tetragonal Sc4ZrCd5 [P4/mmm] / BEEF-vdW / unit-cell volume: 224.7 Å³ / number of formula units Z: 1 / volume per atom: 22.47 Å³
Bi2Te2O5(TeO3)2 [P21/c] / DFT-r2SCAN / unit-cell volume: 1064 Å³ / number of atoms in the cell: 68